Calculated properties

orthorhombic SrGaBO4 (space group Pnma) | r2SCAN meta-GGA | unit-cell volume: 326.4 Å³ | number of formula units Z: 4
sphalerite zinc telluride | r2SCAN meta-GGA | cell volume V (Z = 4): 228.5 Å³
orthorhombic Au2PbP2 (space group Cmcm) | r2SCAN meta-GGA | volume of the unit cell: 423.2 Å³ | number of formula units Z: 4
tetragonal RaHfN2 (space group I-42d) | r2SCAN meta-GGA | unit cell volume: 321.3 Å³ | number of atoms in the cell: 16
orthorhombic Al3In3P2N3Sb (space group Pmm2) | DFT (PBEsol) | conventional cell volume (12 atoms): 218.2 Å³
tetragonal Ga2PSb (space group P-4m2) | PET-OMAD-S (machine-learned potential) | unit cell volume: 96.03 Å³ | number of formula units Z: 1
rhombohedral AgAlO2 (silver aluminate) (space group R-3m) | SevenNet-l3i5 (machine-learned potential) | volume of the unit cell (hexagonal axes, Z = 3): 129.4 Å³
monoclinic MoNbCN (space group P2_1/m) | PET-OMat-S (machine-learned potential) | volume of the conventional unit cell: 86.92 Å³ | number of formula units Z: 2 | volume per atom: 10.86 Å³
wurtzite GeC (space group P63mc) | DFT (PBEsol) | unit cell volume (4 atoms): 47.94 Å³ | volume per atom: 11.99 Å³
trigonal BaRhSO6 (space group P312) | DFT (PBEsol) | unit cell volume: 118.7 Å³ | number of atoms in the cell: 9
tetragonal ZrTi2VGe2 (space group P4mm) | PET-OMat-S (machine-learned potential) | cell volume: 100.9 Å³ | number of formula units Z: 1
C15 TaCr2 | PET-OMat-S (machine-learned potential) | volume of the unit cell: 332.5 Å³ | number of atoms in the cell: 24
tetragonal LiCu2VS4 (space group P-42m) | r2SCAN+rVV10 | cell volume V: 165.8 Å³ | number of formula units Z: 1
orpiment (arsenic trisulfide) | MACE-MPA-0 (a learned potential that was trained on PBE), at its own relaxed structure and not DFT's | unit-cell volume: 559.2 Å³ | number of atoms in the cell: 20 | volume per atom: 27.96 Å³
monoclinic NaBaVO4 (sodium barium orthovanadate) (space group P2_1/c) | r2SCAN+U | volume of the conventional unit cell: 455.3 Å³ | number of formula units Z: 4
delta-AuSn (space group P6_3/mmc) | DFT (PBEsol) | unit-cell volume: 90.28 Å³ | number of atoms in the cell: 4
rhombohedral CdPb3Se2Te2 (space group R3m) | PET-MAD-S 1.6 (machine-learned potential) | volume of the unit cell (hexagonal axes, Z = 3): 732.3 Å³
Zn2Si2Bi3P (space group P1) | DFT (PBEsol) | volume of the unit cell: 213.7 Å³ | number of formula units Z: 1
orthorhombic YZrAg2 (space group Amm2) | HISS | unit cell volume: 180.4 Å³ | number of formula units Z: 2
cubic YbPtSb (space group F-43m) | r2SCAN meta-GGA | volume of the conventional unit cell (12 atoms): 283.8 Å³ | volume per atom: 23.65 Å³
orthorhombic NiZnP (space group Pnma) | r2SCAN meta-GGA | cell volume V: 155.4 Å³ | number of atoms in the cell: 12
cubic Na4Eu(CN2)3 (space group Im-3m) | r2SCAN meta-GGA | unit-cell volume: 399.8 Å³ | number of formula units Z: 2 | volume per atom: 14.28 Å³
Zn3Se2Te (space group P63mc) | DFT (PBEsol) | unit-cell volume: 290.7 Å³ | number of formula units Z: 2
orthorhombic CrB (chromium monoboride) (space group Cmcm) | DFT (PBE) | volume of the unit cell (Z = 4): 66.80 Å³
rhombohedral PtFe (space group R-3m) | EAM (force field) (remark: not the ground state) | cell volume (hexagonal axes, 12 atoms): 157.7 Å³
Si2GeC (space group P-4m2) | DFT-LDA | cell volume: 58.02 Å³ | number of formula units Z: 1
NaCl-type indium phosphide | PET-MAD-S 1.6 (machine-learned potential) | unit cell volume: 165.6 Å³ | number of formula units Z: 4
orthorhombic CoB (cobalt monoboride) (space group Pnma) | MACE-MPA-0 (machine-learned potential) | unit cell volume (Z = 4): 62.07 Å³ | volume per atom: 7.758 Å³
YV2Ru3 (space group P4/mmm) | MACE-MPA-0 (machine-learned potential) | unit-cell volume (6 atoms): 94.76 Å³
Heusler Rh2CuSn | DFT-LDA | unit-cell volume: 224.2 Å³ | number of formula units Z: 4 | volume per atom: 14.01 Å³
orthorhombic Cd3S2Se (space group Imm2) | Stillinger-Weber (force field) | volume of the conventional unit cell (12 atoms): 309.0 Å³ | volume per atom: 25.75 Å³
rhombohedral Cu2In2SnSb (space group R3m) | r2SCAN+rVV10 | conventional cell volume (hexagonal axes): 385.2 Å³ | number of formula units Z: 3